FeMn<sub>3</sub>Zr<sub>2</sub> (C2); r²SCAN; normalized volume derivative of the magnetic moment, (V/M)(dM/dV) 1.55; incompressibility K 88.5 GPa